First-principles data

FePt₂Mn [Pmmm, No. 47] / PBEsol / unit cell volume 54.36 Å³ / number of formula units Z 1
Cu₃ZnFe₄O₁₂ [Im3̄, No. 204] / r²SCAN+U / unit cell volume 390.4 Å³ / number of atoms in the cell 40 / volume per atom 9.760 Å³
AuGaSiO₅ [C2/m, No. 12] / r2SCAN / unit cell volume (32 atoms) 410.2 Å³
YAgPoO [P4/nmm, No. 129] / r2SCAN / unit cell volume 171.6 Å³ / number of formula units Z 2
LiCu₂CoF₇ [C2/c, No. 15] / PBE+U / unit cell volume (Z = 4) 534.6 Å³
La₂CoFeSi₄ [Amm2, No. 38] / r2SCAN / unit cell volume (16 atoms) 286.0 Å³
Pd₃Se₄ [C2/m, No. 12] / HSE06 / unit cell volume (14 atoms) 272.6 Å³ / volume per atom 19.47 Å³
Sc2TlInSe4 [P2/m] / SG4 / unit cell volume 195.6 Å³ / number of atoms in the cell 8
Li4PbFeO6 [C2] / r²SCAN+U / unit cell volume (24 atoms) 234.5 Å³
Li₃(CO₃)(OH) [P1̄, No. 2] / HSE06+D3 / unit cell volume (18 atoms) 153.9 Å³
La₆CoPd₃ [P2₁/c, No. 14] / r2SCAN / unit cell volume (Z = 2) 587.4 Å³ / volume per atom 29.37 Å³
Mg₅ZnO₆ [P4/mmm, No. 123] / PBEsol / unit cell volume 112.9 Å³ / number of atoms in the cell 12